{"compound": "orthorhombic antiperovskite Ca3PN", "system": "temperature: 300", "method": "self-consistent phonons (a learned potential corrected by r²SCAN, on DFT's structure as the potential relaxed it when warm)", "S_vib (300 K, SCPH, r2SCAN-corrected MLIP) [J/(mol K)]": 135.0, "dynamical stabilization temperature (SCPH, r2SCAN-corrected potential) [K]": 0.0}
{"compound": "Cs2Ti2O5", "space_group": "C2/m", "system": "temperature: 300", "method": "self-consistent phonons (a learned potential corrected by r²SCAN, on DFT's structure as the potential relaxed it when warm)", "S_vib (300 K, SCPH, r2SCAN-corrected MLIP) [J/(mol K)]": 233.1, "dynamical stabilization temperature (SCPH, r2SCAN-corrected potential) [K]": 0.0}
{"compound": "NaCl-type AgI", "system": "temperature: 300", "method": "self-consistent phonons (a learned potential corrected by r²SCAN+rVV10, on DFT's structure as the potential relaxed it when warm)", "S_vib (300 K, SCPH, r2SCAN-corrected MLIP) [J/(mol K)]": 110.0, "dynamical stabilization temperature (SCPH, r2SCAN-corrected potential) [K]": 0.0, "experiment": "AgI (II): standard entropy = 27.3 cal/(mol K) (298 K)"}
{"compound": "orthorhombic PbSnS3", "space_group": "Pnma", "system": "temperature: 300", "method": "self-consistent phonons (a learned potential corrected by r²SCAN+rVV10, on DFT's structure as the potential relaxed it when warm)", "S_vib (300 K, SCPH, r2SCAN-corrected MLIP) [J/(mol K)]": 174.5, "dynamical stabilization temperature (SCPH, r2SCAN-corrected potential) [K]": 0.0}
{"compound": "hexagonal ZnWN2", "space_group": "P63/mmc", "system": "temperature: 300", "method": "self-consistent phonons (a learned potential corrected by r²SCAN, on DFT's structure as the potential relaxed it when warm)", "S_vib (300 K, SCPH, r2SCAN-corrected MLIP) [J/(mol K)]": 76.4, "dynamical stabilization temperature (SCPH, r2SCAN-corrected potential) [K]": 0.0}
{"compound": "trigonal Ca2SF2", "space_group": "P-3m1", "system": "temperature: 300", "method": "self-consistent phonons (a learned potential corrected by r²SCAN, on DFT's structure as the potential relaxed it when warm)", "S_vib (300 K, SCPH, r2SCAN-corrected MLIP) [J/(mol K)]": 126.5, "dynamical stabilization temperature (SCPH, r2SCAN-corrected potential) [K]": 0.0}
{"compound": "orthorhombic BaCuScS3", "space_group": "Cmcm", "system": "temperature: 300", "method": "self-consistent phonons (a learned potential corrected by r²SCAN, on DFT's structure as the potential relaxed it when warm)", "S_vib (300 K, SCPH, r2SCAN-corrected MLIP) [J/(mol K)]": 190.8, "dynamical stabilization temperature (SCPH, r2SCAN-corrected potential) [K]": 0.0, "degree of anharmonicity σ at 300 K from SCPH with a machine-learned potential corrected to r2SCAN, neglecting zero-point vibrations": 0.26}
{"compound": "rhombohedral KYTe2", "space_group": "R-3m", "system": "temperature: 300", "method": "self-consistent phonons (a learned potential corrected by r²SCAN+rVV10, on DFT's structure as the potential relaxed it when warm)", "S_vib (300 K, SCPH, r2SCAN-corrected MLIP) [J/(mol K)]": 172.0, "dynamical stabilization temperature (SCPH, r2SCAN-corrected potential) [K]": 0.0}
{"compound": "YCu2ScTe4", "space_group": "P2/m", "system": "temperature: 300", "method": "self-consistent phonons (a learned potential corrected by r²SCAN, on DFT's structure as the potential relaxed it when warm)", "S_vib (300 K, SCPH, r2SCAN-corrected MLIP) [J/(mol K)]": 330.4, "dynamical stabilization temperature (SCPH, r2SCAN-corrected potential) [K]": 0.0, "degree of anharmonicity σ at 300 K from SCPH with a machine-learned potential corrected to r2SCAN, neglecting zero-point vibrations": 0.29}